Na3AcPu2S6 [C2/m] | r2SCAN | energy above the ground-state hull 10 meV/atom | crystal binding energy relative to isolated atoms 4.57 eV atom⁻¹ | calculated density 5.38 g/cm^3 | spin-orbit-corrected formation energy per atom -1.971 eV atom⁻¹
KAg5S3 [P-62c] | r2SCAN | energy above the ground-state hull 0.0 meV/atom | crystal binding energy relative to isolated atoms 3.08 eV atom⁻¹ | calculated density 5.49 g/cm^3
CsPuS2 [R-3m] | r2SCAN+rVV10 | energy above the ground-state hull 0.0 meV/atom | crystal binding energy relative to isolated atoms 4.61 eV atom⁻¹ | calculated density 6.06 g/cm^3 | spin-orbit-corrected formation energy per atom -1.938 eV atom⁻¹
Rb2Cu3PuF12 [P-1] | r2SCAN+U | energy above the ground-state hull 62 meV/atom | calculated density 4.56 g/cm^3